Simulation summary

Crystal; Symmetry; Functional; Volume of the unit cell [Å³]; Number of formula units Z; Volume per atom [Å³]
Sr₂CuO₃; Immm; DFT (PBE); 179.4; 2; 14.95